compound & space group & method & result \\
\hline
Mo$_2$Sb$_3$P$_2$ & Pmm2 & r2SCAN+rVV10 & cell volume (Z = 11) 1627 Å³ \\
Ta8Cr & I4/mmm & LDA & conventional cell volume 297.7 Å³; number of formula units Z 2 \\
InGa5N6 & P3m1 & vdW-DF & unit-cell volume 156.9 Å³; number of atoms in the cell 12 \\
NbRuPtCu & Pmmm & vdW-DF2 & unit cell volume 63.59 Å³; number of atoms in the cell 4 \\
Na$_3$Ca$_2$OsO$_6$ & C2/m & r²SCAN & unit cell volume (Z = 2) 302.4 Å³ \\
Be(HCO$_2$)$_2$ & I-42d & GGA-PBE & cell volume V 859.0 Å³; number of atoms in the cell 36; volume per atom 23.86 Å³ \\
ordered In$_{0.25}$Al$_{0.75}$As & I-42m & LDA & conventional cell volume (16 atoms) 375.1 Å³; volume per atom 23.44 Å³ \\
Mg2SnGeO6 & Cm & MACE-MPA-0 (machine-learned potential) & volume of the conventional unit cell 244.0 Å³; number of formula units Z 2 \\
NaCl-type barium monoselenide & - & r²SCAN & unit cell volume (Z = 4) 293.4 Å³; volume per atom 36.68 Å³ \\
RbAs & P212121 & r²SCAN & unit cell volume (Z = 8) 559.4 Å³ \\
RuNi & R-3m & CHGNet 0.3.0 (machine-learned potential) & unit cell volume (hexagonal axes, Z = 3) 75.49 Å³ \\
ZrNbN2 & P-6m2 & GGA-PBEsol & unit cell volume (4 atoms) 44.21 Å³ \\
Ag$_2$CuIn & P4/mmm & vdW-DF3-opt2 & unit cell volume (4 atoms) 67.49 Å³ \\
EuAg$_4$Sb$_2$ & R-3m & GGA-PBEsol & volume of the conventional unit cell (hexagonal axes, 21 atoms) 451.1 Å³; volume per atom 21.48 Å³ \\
NaLa$_2$NbO$_6$ & R3 & HSE06 & conventional cell volume (hexagonal axes) 429.0 Å³; number of formula units Z 3; volume per atom 14.30 Å³ \\
La3Co2Ga4 & C2/m & r²SCAN & unit cell volume (Z = 2) 391.3 Å³ \\